{"compound": "PZT 50/50 (Pb2ZrTiO6)", "space_group": "Amm2", "method": "PBEsol", "conventional cell volume (20 atoms) [Å³]": 269.4}